First-principles data

| Compound | Symmetry | Functional | Result |
|---|---|---|---|
| MgInAlO4 | P4122 | DFT-r2SCAN | electron density of states mass 0.32 m_e; effective density of conduction states at 300 K 4.5e+18 per cm³; distance to the next conduction band 2.19 eV; hole mass 2.5 m_e; hole density of states mass 11 m_e; effective density of valence states at 300 K 9e+20 per cm³ |
| Ag₂PbSnCl₆ | R3 | r2SCAN+rVV10 | electron density of states mass 8.1 m_e; effective density of conduction states at 300 K 5.8e+20 per cm³; distance to the next conduction band 0.08 eV; hole mass 2.5 m_e; hole density of states mass 8.6 m_e; effective density of valence states at 300 K 6.3e+20 per cm³ |
| lithium hexafluorobismuthate | R-3 | DFT-r2SCAN | electron density of states mass 1.3 m_e; effective density of conduction states at 300 K 3.8e+19 per cm³; hole mass 12 m_e; hole density of states mass 33 m_e; effective density of valence states at 300 K 4.8e+21 per cm³; distance to the next valence band 0.00 eV |
| BaSr4U3O14 | Cmce | DFT-r2SCAN | electron density of states mass 25 m_e; effective density of conduction states at 300 K 3.1e+21 per cm³; distance to the next conduction band 0.00 eV; hole mass 3.9 m_e; hole density of states mass 3.8 m_e; effective density of valence states at 300 K 1.8e+20 per cm³ |
| calcite-type ScBO3 | R-3c | DFT-r2SCAN | electron density of states mass 3.3 m_e; effective density of conduction states at 300 K 1.5e+20 per cm³; distance to the next conduction band 0.31 eV; hole mass 2.7 m_e; hole density of states mass 8.8 m_e; effective density of valence states at 300 K 6.6e+20 per cm³ |
| VSF₃ | P2₁/c | r2SCAN+U | electron density of states mass 14 m_e; effective density of conduction states at 300 K 1.3e+21 per cm³; distance to the next conduction band of its spin 0.00 eV; hole mass 39 m_e; hole density of states mass 28 m_e; effective density of valence states at 300 K 3.7e+21 per cm³ |
| C₁₄H₁₈Cl₂N₂S₂ | P2₁/c | r2SCAN+rVV10 | electron density of states mass 4.4 m_e; effective density of conduction states at 300 K 2.3e+20 per cm³; distance to the next conduction band 0.00 eV; hole mass 10 m_e; hole density of states mass 10 m_e; effective density of valence states at 300 K 8.1e+20 per cm³ |
| RbGaO₂ | Pbca | DFT-r2SCAN | electron density of states mass 0.37 m_e; effective density of conduction states at 300 K 5.6e+18 per cm³; distance to the next conduction band 0.65 eV; hole mass 5.4 m_e; hole density of states mass 8.4 m_e; effective density of valence states at 300 K 6.1e+20 per cm³ |
| Rb₃Tl₃CoF₈ | R-3m | r2SCAN+U | electron density of states mass 3.5 m_e; effective density of conduction states at 300 K 1.6e+20 per cm³; distance to the next conduction band of its spin 0.48 eV; distance to the conduction bottom of the other spin 0.04 eV; hole mass 16 m_e; hole density of states mass 11 m_e |
| Na₂Hg₂PoO₆ | C2/m | DFT-r2SCAN | electron density of states mass 0.91 m_e; effective density of conduction states at 300 K 2.2e+19 per cm³; distance to the next conduction band 2.56 eV; hole mass 4.2 m_e; hole density of states mass 10 m_e; effective density of valence states at 300 K 8.4e+20 per cm³ |
| NaFeGaH₆ | P312 | DFT-r2SCAN | electron density of states mass 1.7 m_e; effective density of conduction states at 300 K 5.4e+19 per cm³; distance to the next conduction band 1.28 eV; hole mass 25 m_e; hole density of states mass 29 m_e; effective density of valence states at 300 K 3.8e+21 per cm³ |
| Cs₂Na₁₂S₇ | P-3 | DFT-r2SCAN | electron density of states mass 0.30 m_e; effective density of conduction states at 300 K 4.1e+18 per cm³; distance to the next conduction band 1.33 eV; hole mass 1.8 m_e; hole density of states mass 5.4 m_e; effective density of valence states at 300 K 3.1e+20 per cm³ |